First-principles data

Task: estimate the HISS result for Sc3Ag2Cu (P-3m1).
Answer: unit cell volume 232.4 Å³ and number of atoms in the cell 12

Q: What does DFT (PBE) give for TiSi2O6 (C222)?
A: The unit cell volume is 287.9 Å³ and the number of formula units Z is 2.

Task: estimate the rVV10 result for PdO2 (P-3m1) (remark: doubtful: it relaxed to a cell whose proportions differ from the given one's by over 8%).
Answer: volume of the unit cell 34.89 Å³ and number of formula units Z 1

Task: estimate the DFT (PBEsol) result for K3Na3Li6As4 (Cm).
Answer: unit cell volume 827.4 Å³ and number of formula units Z 2

Task: estimate the r2SCAN meta-GGA result for SrCuBiF (P4/nmm).
Answer: unit-cell volume 173.7 Å³, number of formula units Z 2 and volume per atom 21.71 Å³

Task: estimate the HSEsol result for MgAl2Se4 (P-3m1).
Answer: cell volume 651.8 Å³, number of formula units Z 4 and volume per atom 23.28 Å³

Task: estimate the DFT (PBEsol) result for BaNa2HfSe4 (I-42m).
Answer: conventional cell volume 467.7 Å³, number of formula units Z 2 and volume per atom 29.23 Å³

Task: estimate the r2SCAN+D4 result for SiTeSe (P21/c).
Answer: unit cell volume 374.3 Å³, number of atoms in the cell 12 and volume per atom 31.19 Å³

Task: estimate the HSE06 hybrid DFT result for SrLaAu2Ga2 (P-3m1).
Answer: unit-cell volume 146.9 Å³, number of atoms in the cell 6 and volume per atom 24.48 Å³

Task: estimate the DFT (PBE) result for BaSnZr2O6 (Amm2).
Answer: unit cell volume (Z = 2) 301.8 Å³

Q: What does r2SCAN-L give for CrF3 (Pm-3m)?
A: The unit cell volume is 35.36 Å³, the number of atoms in the cell is 4 and the volume per atom is 8.839 Å³.

Q: What does r2SCAN+rVV10 give for Si5H8Cl4 (I-4)?
A: The unit cell volume (34 atoms) is 569.5 Å³.